C10H8AgN2O10V4 in P-1, No. 2 was studied in r2SCAN+rVV10, where its DOS at E_F equals 0.065 per eV per atom.
Y2ScHfP4 in P2/m was studied in r2SCAN meta-GGA, where its DOS at E_F equals 0.19 per eV per atom.
La2MgNi4Ga3 in P-4m2 was studied in r2SCAN meta-GGA, where its DOS at E_F equals 0.72 per eV per atom.
Au4CaMg2 in Immm, No. 71 was studied in r2SCAN meta-GGA, where its DOS at E_F equals 0.29 per eV per atom.
Within r2SCAN meta-GGA, Rh3Cu in C2/m is found to have a DOS at E_F of 0.92 per eV per atom.
Within r2SCAN meta-GGA, CuSc in Pnma, No. 62 is found to have a DOS at E_F of 0.76 per eV per atom.
Within r2SCAN meta-GGA, Rh in P63/mmc, No. 194 is found to have a DOS at E_F of 1.33 per eV per atom.
LaNiGe3 in Cmmm was studied in r2SCAN meta-GGA, where its DOS at E_F equals 0.29 per eV per atom.
HfPd14Ti in P4/mmm, No. 123 was studied in r2SCAN meta-GGA, where its DOS at E_F equals 0.87 per eV per atom.
Within r2SCAN meta-GGA, Pd8Si2Zn in C2/m, No. 12 is found to have a DOS at E_F of 0.37 per eV per atom.
Within r2SCAN meta-GGA, AcOPRe in P4/nmm, No. 129 is found to have a DOS at E_F of 0.33 per eV per atom.
IrLa5Ru2 in I4/mcm, No. 140 was studied in r2SCAN meta-GGA, where its DOS at E_F equals 0.83 per eV per atom.
Within r2SCAN meta-GGA, C2In2NbTa3 in P3m1, No. 156 is found to have a DOS at E_F of 0.40 per eV per atom.
Within r2SCAN meta-GGA, CSbY3 in Cmcm, No. 63 is found to have a DOS at E_F of 0.65 per eV per atom.
Ga3RuSr in C2/m, No. 12 was studied in r2SCAN meta-GGA, where its DOS at E_F equals 0.073 per eV per atom.
Ca2Ga4Pt3Sn in P-4m2, No. 115 was studied in r2SCAN meta-GGA, where its DOS at E_F equals 0.42 per eV per atom.
AuCuInRh in Pmmm, No. 47 was studied in r2SCAN meta-GGA, where its DOS at E_F equals 0.21 per eV per atom.
Within r2SCAN meta-GGA, Hf2TiAlC in P4/mmm is found to have a DOS at E_F of 0.57 per eV per atom.
Rh2HfGa in P4/mmm was studied in r2SCAN meta-GGA, where its DOS at E_F equals 0.36 per eV per atom.
Within r2SCAN meta-GGA, AgAuZr in P-6m2, No. 187 is found to have a DOS at E_F of 0.64 per eV per atom.
Within r2SCAN meta-GGA, G-phase Al16Ni7Zr6 is found to have a DOS at E_F of 0.43 per eV per atom.
La3Sb5Zr in P63/mcm, No. 193 was studied in r2SCAN+rVV10, where its DOS at E_F equals 0.35 per eV per atom.
Al2La3Mg in P-3m1, No. 164 was studied in r2SCAN meta-GGA, where its DOS at E_F equals 0.59 per eV per atom.
HfZr9Al2 in P4/mmm was studied in r2SCAN meta-GGA, where its DOS at E_F equals 0.95 per eV per atom.
Ag6ClInO8 in Fm-3m, No. 225 was studied in r2SCAN meta-GGA, where its DOS at E_F equals 0.50 per eV per atom.
Al5Ba4InSr in P-6m2, No. 187 was studied in r2SCAN meta-GGA, where its DOS at E_F equals 0.75 per eV per atom.
Within r2SCAN+rVV10, RhSe4V in Cm, No. 8 is found to have a DOS at E_F of 0.13 per eV per atom.
Within r2SCAN meta-GGA, Ba2BiGaO6 in Fm-3m, No. 225 is found to have a DOS at E_F of 0.041 per eV per atom.
Within r2SCAN meta-GGA, Sr2Ca6IrAu in Fm-3m is found to have a DOS at E_F of 0.64 per eV per atom.
Within r2SCAN meta-GGA, Sc2CoGaSe in P4/nmm is found to have a DOS at E_F of 0.45 per eV per atom.
Fe5Rh in Cmmm was studied in r2SCAN meta-GGA, where its DOS at E_F equals 0.48 per eV per atom.
Within r2SCAN meta-GGA, Ru2Si in C2/m, No. 12 is found to have a DOS at E_F of 0.61 per eV per atom.